| Formula | Symmetry | Method | Remark | Result |
|---|---|---|---|---|
| orthorhombic HfMoGa | Imma | PBEsol | without LO-TO splitting | top optical phonon 348 cm⁻¹ |
| tetragonal Ca2AgSb | P4/mmm | r²SCAN+rVV10 | - | volume 26 Å³ per atom |